HfFeIrGa (F-43m, cubic), at T = 300 K by DFT (r2SCAN) → force from third-order IFCs as % of that from second-order IFCs at classical thermal displacements 12, 4ph percentage of the scattering rate of heat-carrying modes 5, wave-like tunneling share of κ_L in percent 1
SrTiV2O8 (C2/m, monoclinic) by DFT (r2SCAN) → average volume per atom 14.4 Å^3/atom
BaPr2MnS5 (I4/mcm, tetragonal) by DFT (r2SCAN) → unsigned quadrupole coupling constant (QCC) of Mn 28.7 MHz, position of the highest-frequency peak in the manganese NQR spectrum 8.61 MHz
Y3Au4Ga2 (C2/m, monoclinic) by MACE-MPA-0 (machine-learned potential) → average volume per atom 21.6 Å^3/atom
In2CrVO6 (R3) by r2SCAN+U → density-of-states mass of conduction electrons 0.69 m0, CB effective density of states at 300 K 1.5e+19 cm^-3, separation between the lowest conduction band and the next one of the same spin 0.30 eV, energy distance to the bottom of the conduction band of opposite spin 0.18 eV, hole eff. mass 7.3 m0, m*_DOS,h 14 m0
antiferroelectric PbZrO3, positive charge carriers (holes) by HSE06 + spin-orbit coupling → (S²σ/τ)_max at T = 300 K 11 ×10¹⁰ W/(m K² s), (S²σ/τ)_max at T = 600 K 23 ×10¹⁰ W/(m K² s), (S²σ/τ)_max at T = 900 K 32 ×10¹⁰ W/(m K² s)
YCuAu (Cmcm) by DFT (r2SCAN) → Y 4d projected DOS at the Fermi level (states/eV per Y atom) 0.72, Cu 3d projected DOS at the Fermi level (states/eV per Cu atom) 0.069, Au 5d projected DOS at the Fermi level (states/eV per Au atom) 0.036
Sc3TaO7 (C222_1, orthorhombic), positive charge carriers (holes) by HSE06 + spin-orbit coupling → S (900 K, doping 1e+18 cm⁻³) 783 μV/K, S (900 K, doping 1e+19 cm⁻³) 585 μV/K, S (900 K, doping 1e+20 cm⁻³) 387 μV/K, S (900 K, doping 1e+21 cm⁻³) 192 μV/K